Computed values

Calculations on SbAs<sub>2</sub>Se<sub>6</sub> [C2/c] with r²SCAN+rVV10 yield a 4p orbital population per Se atom (occupied states) of 4.3 and a centroid of the occupied Se 4p PDOS (E<sub>F</sub> = 0) of -3.02 eV.

With r²SCAN, we obtain for barium platinum niobium oxide (Ba<sub>2</sub>Pt<sub>3</sub>NbO<sub>12</sub>) [C2] a 2p orbital population per O atom (occupied states) of 4.9 and a centroid of the occupied O 2p PDOS (E<sub>F</sub> = 0) of -3.13 eV.

Calculations on the Mg-Ag-Au-Ga compound MgAg<sub>2</sub>Au<sub>2</sub>Ga [Pmc2<sub>1</sub>] with r²SCAN yield a 4d orbital population per Ag atom (occupied states) of 9.9, a centroid of the occupied Ag 4d PDOS (E<sub>F</sub> = 0) of -4.69 eV, a 5d orbital population per Au atom (occupied states) of 9.7, a centroid of the occupied Au 5d PDOS (E<sub>F</sub> = 0) of -5.04 eV, a 4s orbital population per Ga atom (occupied states) of 1.5 and a centroid of the occupied Ga 4s PDOS (E<sub>F</sub> = 0) of -6.84 eV.

Calculations on C8H4CuN2O4 [Pnma] with r²SCAN+rVV10 yield a 3d orbital population per Cu atom (occupied states) of 9.3, a copper 3d band centre (filled states only, valence band top at zero) of -2.58 eV, a 2p orbital population per C atom (occupied states) of 2.3, a carbon 2p band centre (filled states only, valence band top at zero) of -6.41 eV, a 2p orbital population per O atom (occupied states) of 4.7 and an oxygen 2p band centre (filled states only, valence band top at zero) of -4.65 eV.

With r²SCAN, we obtain for yttrium actinium tungsten nitride (YAcW<sub>2</sub>N<sub>6</sub>) [C2/c] a 4d orbital population per Y atom (occupied states) of 1.3, an yttrium 4d band centre (filled states only, valence band top at zero) of -2.48 eV, a 6d orbital population per Ac atom (occupied states) of 1.2, an actinium 6d band centre (filled states only, valence band top at zero) of -2.49 eV, a 5f orbital population per Ac atom (occupied states) of 0.4 and an actinium 5f band centre (filled states only, valence band top at zero) of -1.89 eV.

With r²SCAN, we obtain for the Au-In-Ga compound Au<sub>6</sub>InGa<sub>2</sub> [C2/c] a 5d orbital population per Au atom (occupied states) of 9.7, a centroid of the occupied Au 5d PDOS (E<sub>F</sub> = 0) of -4.74 eV, a 5s orbital population per In atom (occupied states) of 1.3, a centroid of the occupied In 5s PDOS (E<sub>F</sub> = 0) of -5.67 eV, a 5p orbital population per In atom (occupied states) of 2.1 and a centroid of the occupied In 5p PDOS (E<sub>F</sub> = 0) of -4.06 eV.

Calculations on La [R-3m] with r²SCAN yield a 5d orbital population per La atom (occupied states) of 2.3, a centroid of the occupied La 5d PDOS (E<sub>F</sub> = 0) of -0.88 eV, a 4f orbital population per La atom (occupied states) of 0.1 and a centroid of the occupied La 4f PDOS (E<sub>F</sub> = 0) of -0.56 eV.

With r²SCAN+rVV10, we obtain for K<sub>4</sub>HCl<sub>2</sub>F [P2/m] a 2p orbital population per F atom (occupied states) of 5.8 and a fluorine 2p band centre (filled states only, valence band top at zero) of -2.88 eV.